First-principles data

Within vdW-DF3-opt1, cesium lithium palladium hydride (Cs3LiPd2H4) (space group No. 38) is found to have a volume of the conventional unit cell of 455.8 Å³ and a number of atoms in the cell of 20.
Within DFT (PBEsol), the Co-Pt-Cu compound CoPtCu (space group No. 107) is found to have a volume of the conventional unit cell of 74.72 Å³ and a number of atoms in the cell of 6.